Crystal  Space group  Functional  Remark  Result
Ti3N  No. 182  DFT (r2SCAN)  -  unit cell volume (8 atoms) 110.2 Å³; volume per atom 13.78 Å³
Au3Ti  No. 221  BLYP  doubtful  unit cell volume (4 atoms) 75.93 Å³
ScGaF6  R-3  DFT-PBEsol  -  unit cell volume (hexagonal axes) 334.0 Å³; number of formula units Z 3
Ga2IrMgSr2  No. 72  DFT (r2SCAN)  -  unit cell volume (Z = 4) 603.4 Å³
CuNi2Si  No. 123  DFT (r2SCAN)  -  unit cell volume 43.32 Å³; number of formula units Z 1
Na11Ag3Fe2O9  P3  PBE+U  -  unit cell volume (Z = 1) 436.0 Å³
VNb3Se4Te4  No. 156  PBE+D3(BJ)  -  unit cell volume 267.3 Å³; number of atoms in the cell 12
ZnTi3N  No. 194  DFT (LDA)  -  unit cell volume (10 atoms) 129.7 Å³; volume per atom 12.97 Å³
TaCa3O6  No. 12  MACE-MPA-0 (machine-learned potential)  -  unit cell volume 282.2 Å³; number of formula units Z 2
cubic silver oxide  No. 224  DFT (r2SCAN)  -  unit cell volume (Z = 2) 107.6 Å³; volume per atom 17.94 Å³
Bi2Ni2TiMg  No. 160  DFT (r2SCAN)  -  unit cell volume (hexagonal axes, Z = 3) 342.5 Å³; volume per atom 19.03 Å³
Pd2Ta  No. 71  optPBE-vdW  -  unit cell volume 96.11 Å³; number of atoms in the cell 6